First-principles data

compound & space group & functional & remark & result \\
\hline
Mg$_2$ZnAl$_6$ & C2/m & GGA-PBEsol & - & unit cell volume 327.4 Å³; number of formula units Z 2 \\
RuMoCSi & P3m1 & GGA-PBEsol & - & unit cell volume (Z = 1) 47.34 Å³ \\
Cr3Si-type Nb$_3$Si & - & DFT-LDA & - & unit cell volume 127.1 Å³; number of atoms in the cell 8 \\
CsAg2Se2 & I4/mmm & r2SCAN meta-GGA & - & unit cell volume 280.6 Å³; number of formula units Z 2; volume per atom 28.06 Å³ \\
CrTeI & Pmmn & r²SCAN+rVV10 & - & unit cell volume (6 atoms) 180.5 Å³ \\
Li$_2$PbSi & F$\bar{4}$3m & r2SCAN meta-GGA & - & unit cell volume (16 atoms) 326.8 Å³; volume per atom 20.43 Å³ \\
Al$_4$SnSiTe$_2$ & I$\bar{4}$ & r2SCAN meta-GGA & - & unit cell volume (16 atoms) 452.5 Å³ \\
Sc$_2$AgSn & Fm$\bar{3}$m & PET-OMAD-S (machine-learned potential) & - & unit cell volume 326.8 Å³; number of formula units Z 4 \\
VI$_2$·2H$_2$O & P$\bar{1}$ & r²SCAN+U+rVV10 & - & unit cell volume (9 atoms) 151.8 Å³ \\
osmium trioxide difluoride (OsO$_3$F$_2$) & Ima2 & r²SCAN+rVV10 & - & unit cell volume 360.7 Å³; number of formula units Z 4 \\
Ca$_2$FeO$_3$ & Immm & r2SCAN meta-GGA & not the ground state & unit cell volume (12 atoms) 148.6 Å³ \\
Nb$_6$VW$_5$ & Immm & r2SCAN meta-GGA & - & unit cell volume (Z = 2) 401.8 Å³ \\
GaSc$_2$SbSeTe$_5$ & Pm & GGA-PBE & - & unit cell volume (10 atoms) 314.3 Å³ \\
Nb$_6$Ir$_7$Al$_{16}$ & Fm$\bar{3}$m & r2SCAN meta-GGA & - & unit cell volume (116 atoms) 1760 Å³ \\
SnC & P63mc & DFT-LDA & - & unit cell volume (Z = 4) 123.5 Å³ \\
SrCu2SiS4 & I-42m & PBEsol+D3(BJ) & - & unit cell volume (16 atoms) 293.7 Å³; volume per atom 18.35 Å³ \\